Simulation summary

| crystal | symmetry | method | remark | result |
|---|---|---|---|---|
| Ca3BiF4 | P4/mmm, tetragonal | r2SCAN+rVV10 | - | unit cell volume (8 atoms) 139.4 Å³ |
| ordered Mg0.4Cd0.6Se0.6Te0.4 | R3m, rhombohedral | r2SCAN meta-GGA | - | unit cell volume (hexagonal axes, 30 atoms) 911.8 Å³; volume per atom 30.39 Å³ |
| cubic antiperovskite Ni3CuN | - | r2SCAN meta-GGA | - | unit cell volume 50.70 Å³; number of formula units Z 1 |
| Pt4Zn2SiGe | Pm | r2SCAN meta-GGA | - | unit cell volume 130.1 Å³; number of atoms in the cell 8; volume per atom 16.27 Å³ |
| Co5Pt4Ni4 | I4/m, tetragonal | PET-OMat-S (machine-learned potential) | - | unit cell volume 323.0 Å³; number of atoms in the cell 26; volume per atom 12.42 Å³ |
| Mg2STe | Pmc2_1, orthorhombic | r2SCAN meta-GGA | - | volume of the unit cell 221.1 Å³; number of formula units Z 2; volume per atom 27.63 Å³ |
| CaMoN2 | P63/mmc | SevenNet-0 (machine-learned potential) | - | unit cell volume 85.76 Å³; number of atoms in the cell 8 |
| BiOBr | Pnma, orthorhombic | rVV10 | - | conventional cell volume 271.7 Å³; number of atoms in the cell 12 |
| K2VBr6 | C2/m, monoclinic | HSE06 hybrid DFT | - | unit cell volume 579.1 Å³; number of atoms in the cell 18; volume per atom 32.17 Å³ |
| InGaAl2O6 | Pm, monoclinic | DFT (PBEsol) | - | volume of the unit cell 215.3 Å³; number of formula units Z 2 |
| Ba3SrHf2S8 | C2, monoclinic | rev-vdW-DF2 | - | unit cell volume 844.8 Å³; number of formula units Z 2; volume per atom 30.17 Å³ |
| Rb2MgSnTe4 | I-42m, tetragonal | DFT (PBEsol) | - | unit cell volume (Z = 2) 558.8 Å³; volume per atom 34.92 Å³ |
| TiAuIn | P6_3/mmc, hexagonal | PET-OMat-S (machine-learned potential) | - | unit cell volume 113.3 Å³; number of formula units Z 2 |
| Sn4Pb2SiC | I-4, tetragonal | DFT (PBEsol) | - | unit-cell volume 449.5 Å³; number of formula units Z 2 |
| Mg3Nb2O8 | C2/m, monoclinic | MACE-MPA-0 (machine-learned potential) | - | cell volume V 322.0 Å³; number of formula units Z 2 |
| MgHfAs2 | R-3m, rhombohedral | DFT-LDA | - | unit cell volume (hexagonal axes) 234.8 Å³; number of atoms in the cell 12; volume per atom 19.56 Å³ |
| MnCrB2 | Amm2, orthorhombic | DFT (PBEsol) | - | unit cell volume 64.81 Å³; number of atoms in the cell 8 |
| NiO | F-43m, cubic | rigid-ion Morse (force field) | - | unit cell volume (8 atoms) 95.05 Å³ |
| Sr2SeF2 | I4/mmm, tetragonal | r2SCAN meta-GGA | - | cell volume (Z = 2) 206.1 Å³ |
| body-centered cubic Na | - | PBEsol+SOC | - | cell volume (2 atoms) 72.53 Å³ |
| TaZr3C2N2 | Cmmm, orthorhombic | DFT (PBEsol) | - | cell volume 188.5 Å³; number of atoms in the cell 16; volume per atom 11.78 Å³ |
| WGa | P4/nmm, tetragonal | r2SCAN meta-GGA | - | unit cell volume 61.40 Å³; number of formula units Z 2; volume per atom 15.35 Å³ |
| Sr4Cd3Ga | Pmm2 | r2SCAN+SOC | - | volume of the conventional unit cell (Z = 1) 272.9 Å³ |
| Ga2B2AsSb3 | R3m, rhombohedral | DFT (PBEsol) | - | unit cell volume (hexagonal axes) 516.5 Å³; number of atoms in the cell 24 |
| ordered Sr0.25Ba0.75S | R-3m, rhombohedral | SevenNet-0 (machine-learned potential) | - | conventional cell volume (hexagonal axes, 24 atoms) 769.4 Å³; volume per atom 32.06 Å³ |
| CrFeCoSi | F-43m, cubic | r2SCAN meta-GGA | doubtful | unit cell volume 180.3 Å³; number of formula units Z 4 |
| NaCdIrH6 | F-43m, cubic | r2SCAN meta-GGA | - | cell volume V 335.5 Å³; number of formula units Z 4 |
| Ag2Co2TeO6 | C2/m | DFT (PBEsol) | - | unit cell volume 296.2 Å³; number of atoms in the cell 22; volume per atom 13.46 Å³ |
| Cs3AsF6 | Fm-3m, cubic | WC | - | unit cell volume 892.2 Å³; number of atoms in the cell 40; volume per atom 22.31 Å³ |
| Sc2HfRu2 | P-3m1, trigonal | HSE06 hybrid DFT | - | unit cell volume (Z = 1) 96.95 Å³ |
| YAu2Zn3 | P6/mmm | r2SCAN meta-GGA | - | volume of the unit cell 107.3 Å³; number of formula units Z 1 |
| alpha-GeSe | - | optB88-vdW | - | unit cell volume (Z = 4) 195.0 Å³ |